DFT results

Calculations on ordered GeSe0.5S0.5 [P21/m, no. 11] (for T = 300 K) with r²SCAN+rVV10 yield a lattice thermal conductivity κ_L in the a direction of 3.1 W/(m K), a κ_ph ∥ b of 8.3 W/(m K) and a κ_lat (c axis) of 1.2 W/(m K).
Calculations on Mg5CdO6 [C2/m, no. 12] (for T = 300 K) with DFT (r2SCAN) yield a κ_ph of 9.1 W/(m K), a k_L (no isotope scattering) of 9.4 W/(m K), a polycrystalline lattice thermal conductivity (100 nm grain size) of 5.7 W/(m K), a lattice thermal diffusivity (D_lat) of 2.8 mm²/s, a C_V of 3.22 MJ/(m³ K) and a heat-capacity-weighted anharmonic phonon linewidth as a percentage of frequency of 1.6.
Calculations on Ba2Gd(CO3)2F3 [Pbcn, no. 60] (for T = 600 K) with DFT (r2SCAN) yield a lattice thermal conductivity κ_L in the a direction of 0.94 W/(m K), a κ_ph ∥ b of 0.93 W/(m K) and a κ_lat (c axis) of 0.96 W/(m K).
With DFT (r2SCAN), we obtain for AgMnCrS4 [Imma, no. 74] (for T = 600 K) (remark: metallic, and in good metals electrons carry most of the heat; the lattice part leaves out scattering by electrons, so may be too high) a lattice thermal conductivity κ_L in the a direction of 2.5 W/(m K), a κ_ph ∥ b of 3.0 W/(m K) and a κ_lat (c axis) of 2.8 W/(m K).
With DFT (r2SCAN), we obtain for CuPtRhS4 [Imma, no. 74] (for T = 600 K) a lattice thermal conductivity κ_L in the a direction of 7.5 W/(m K), a κ_ph ∥ b of 9.4 W/(m K) and a κ_lat (c axis) of 7.5 W/(m K).
Calculations on AgCu2VSe4 [P-42m] (at 300 K) with DFT (r2SCAN) yield a lattice thermal conductivity κ_L in the a direction of 4.0 W/(m K), a κ_ph ∥ b of 4.0 W/(m K) and a κ_lat (c axis) of 2.7 W/(m K).
With DFT (r2SCAN), we obtain for CuZrNS [R-3m, no. 166] (for T = 300 K) a lattice thermal conductivity κ_L in the a direction of 3.6 W/(m K), a κ_ph ∥ b of 3.6 W/(m K) and a κ_lat (c axis) of 2.1 W/(m K).
With DFT (r2SCAN), we obtain for double perovskite Ba2MgTeO6 (for T = 600 K) a κ_ph of 3.7 W/(m K), a k_L (no isotope scattering) of 3.7 W/(m K), a polycrystalline lattice thermal conductivity (100 nm grain size) of 2.8 W/(m K), a lattice thermal diffusivity (D_lat) of 1.3 mm²/s, a C_V of 2.88 MJ/(m³ K) and a heat-capacity-weighted anharmonic phonon linewidth as a percentage of frequency of 4.1.
Calculations on ordered In0.25Al0.75N [Cm, no. 8] (for T = 600 K) with DFT (r2SCAN) yield a κ_ph of 34 W/(m K), a k_L (no isotope scattering) of 34 W/(m K), a polycrystalline lattice thermal conductivity (100 nm grain size) of 18 W/(m K), a lattice thermal diffusivity (D_lat) of 11 mm²/s, a C_V of 3.16 MJ/(m³ K) and a heat-capacity-weighted anharmonic phonon linewidth as a percentage of frequency of 0.76.
Calculations on Nb2FeNiSn2 [I-42d, no. 122] (for T = 300 K) with DFT (r2SCAN) yield a lattice thermal conductivity κ_L in the a direction of 17 W/(m K), a κ_ph ∥ b of 17 W/(m K) and a κ_lat (c axis) of 16 W/(m K).
Calculations on Ca2PdO4 [Pbam, no. 55] (for T = 300 K) with DFT (r2SCAN) yield a κ_ph of 16 W/(m K), a k_L (no isotope scattering) of 16 W/(m K), a polycrystalline lattice thermal conductivity (100 nm grain size) of 9.7 W/(m K), a lattice thermal diffusivity (D_lat) of 6.0 mm²/s, a C_V of 2.61 MJ/(m³ K) and a heat-capacity-weighted anharmonic phonon linewidth as a percentage of frequency of 1.1.
Calculations on orthorhombic TbCrO3 (for T = 600 K) with r²SCAN+U yield a lattice thermal conductivity κ_L in the a direction of 4.7 W/(m K), a κ_ph ∥ b of 4.6 W/(m K) and a κ_lat (c axis) of 4.5 W/(m K).
Calculations on SiNF [Pmn21, no. 31] (for T = 600 K) with r²SCAN+rVV10 yield a lattice thermal conductivity κ_L in the a direction of 25 W/(m K), a κ_ph ∥ b of 2.2 W/(m K) and a κ_lat (c axis) of 19 W/(m K).
Calculations on Er2S3 [Pnma] (at 300 K) with DFT (r2SCAN) yield a κ_ph of 3.5 W/(m K), a k_L (no isotope scattering) of 3.5 W/(m K), a polycrystalline lattice thermal conductivity (100 nm grain size) of 2.5 W/(m K), a lattice thermal diffusivity (D_lat) of 1.9 mm²/s, a C_V of 1.83 MJ/(m³ K) and a heat-capacity-weighted anharmonic phonon linewidth as a percentage of frequency of 1.9.
With DFT (r2SCAN), we obtain for La2CuTiS5 [Cmc21, no. 36] (for T = 600 K) a κ_ph of 1.5 W/(m K), a k_L (no isotope scattering) of 1.5 W/(m K), a polycrystalline lattice thermal conductivity (100 nm grain size) of 1.2 W/(m K), a lattice thermal diffusivity (D_lat) of 0.75 mm²/s, a C_V of 1.96 MJ/(m³ K) and a heat-capacity-weighted anharmonic phonon linewidth as a percentage of frequency of 4.5.
With DFT (r2SCAN), we obtain for LaAsO4 [I41/a, no. 88] (for T = 300 K) a lattice thermal conductivity κ_L in the a direction of 7.0 W/(m K), a κ_ph ∥ b of 7.0 W/(m K) and a κ_lat (c axis) of 5.1 W/(m K).
Calculations on Ba2CuIrO6 [I4/m] (at 300 K) with DFT (r2SCAN) yield a κ_ph of 3.4 W/(m K), a k_L (no isotope scattering) of 3.4 W/(m K), a polycrystalline lattice thermal conductivity (100 nm grain size) of 2.6 W/(m K), a lattice thermal diffusivity (D_lat) of 1.3 mm²/s, a C_V of 2.60 MJ/(m³ K) and a heat-capacity-weighted anharmonic phonon linewidth as a percentage of frequency of 3.4.
With r²SCAN+U, we obtain for Mn6SbO12 [R-3] (at 300 K) (remark: metallic, and in good metals electrons carry most of the heat; the lattice part leaves out scattering by electrons, so may be too high) a κ_ph of 2.9 W/(m K), a k_L (no isotope scattering) of 2.9 W/(m K), a polycrystalline lattice thermal conductivity (100 nm grain size) of 2.4 W/(m K), a lattice thermal diffusivity (D_lat) of 0.98 mm²/s, a C_V of 3.02 MJ/(m³ K) and a heat-capacity-weighted anharmonic phonon linewidth as a percentage of frequency of 2.9.
Calculations on ZnSeO3 [P21/c, no. 14] (for T = 600 K) with DFT (r2SCAN) yield a lattice thermal conductivity κ_L in the a direction of 1.6 W/(m K), a κ_ph ∥ b of 1.4 W/(m K) and a κ_lat (c axis) of 1.5 W/(m K).
With r²SCAN+rVV10, we obtain for La2Cl5 [P21/m] (at 600 K) a κ_ph of 1.3 W/(m K), a k_L (no isotope scattering) of 1.3 W/(m K), a polycrystalline lattice thermal conductivity (100 nm grain size) of 1.1 W/(m K), a lattice thermal diffusivity (D_lat) of 0.88 mm²/s, a C_V of 1.48 MJ/(m³ K) and a heat-capacity-weighted anharmonic phonon linewidth as a percentage of frequency of 4.2.
With DFT (r2SCAN), we obtain for La3GaOS5 [Pnma, no. 62] (for T = 600 K) a lattice thermal conductivity κ_L in the a direction of 0.75 W/(m K), a κ_ph ∥ b of 1.4 W/(m K) and a κ_lat (c axis) of 0.85 W/(m K).
With r²SCAN+rVV10, we obtain for SrCaMgSbP [Cmc21, no. 36] (for T = 300 K) a lattice thermal conductivity κ_L in the a direction of 4.4 W/(m K), a κ_ph ∥ b of 2.3 W/(m K) and a κ_lat (c axis) of 2.6 W/(m K).
Calculations on Nb2O5 [P21/m, no. 11] (for T = 300 K) with r²SCAN+rVV10 yield a κ_ph of 6.2 W/(m K), a k_L (no isotope scattering) of 6.2 W/(m K), a polycrystalline lattice thermal conductivity (100 nm grain size) of 4.7 W/(m K), a lattice thermal diffusivity (D_lat) of 2.5 mm²/s, a C_V of 2.49 MJ/(m³ K) and a heat-capacity-weighted anharmonic phonon linewidth as a percentage of frequency of 2.1. Experiment gives Nb2O5 (amorphous) a thermal conductivity of 1.1 W/(m K) (film, 298 K, after heating to 500 C, picosecond thermoreflectance).
Calculations on Na2PdF4 [P21/c, no. 14] (for T = 300 K) with DFT (r2SCAN) yield a lattice thermal conductivity κ_L in the a direction of 2.1 W/(m K), a κ_ph ∥ b of 3.3 W/(m K) and a κ_lat (c axis) of 2.0 W/(m K).